First-principles data

Ag2HfTe4Tl2 in C2/m / DFT-HSE06 / theoretical direct band gap 0.61 eV / theoretical energy gap including spin-orbit interaction 0.49 eV / theoretical minimum vertical band gap in the presence of SOC 0.51 eV